Q: What does HISS give for Au3Ag5(100) (I-4m2) (4.1 Å thick layer) (remark: doubtful: it includes the strain energy of another functional's geometry)?
A: The E_surf is 0.97 J m-2.

Q: What does r2SCAN meta-GGA give for orthorhombic Zr7Ni10 (Cmce) (remark: metallic, and in good metals electrons carry most of the heat)?
A: The B/G is 3.71, the P-wave velocity V_P is 5.20 km/s, the transverse sound velocity is 2.32 km/s, the mean sound velocity v_m is 2.61 km/s, the Debye temperature T_D is 315 K and the minimal lattice thermal conductivity (k_min) is 0.90 W/(m·K).

Q: What does r2SCAN meta-GGA give for ScPd5S (P4/mmm)?
A: The unscreened Drude plasma energy is 2.84 eV, the smallest principal value of unscreened ħω_p is 2.65 eV, the lowest volume plasmon energy E_p is 11.82 eV, the Q_LSP (−ε′/ε″) at 633 nm is 0.04, the α_s (opaque sample) is 45 % and the luminous transmittance of a 10 nm thick film is 25 %.

Task: estimate the r2SCAN meta-GGA result for NaTl(BF4)2 (P-3).
Answer: 2p orbital population per F atom (occupied states) 5.5 and normalized first moment of the occupied F 2p projected density of states about the VBM -2.94 eV